compound & symmetry & theory & remark & energy of mixing from La6SbBi5 and La6SbAs5 in the C2/m structure [meV/atom] \\
\hline
La6SbBi3As2 & C2 & vdW-DF2 & doubtful: it includes the strain energy of another functional's geometry & 24.81 \\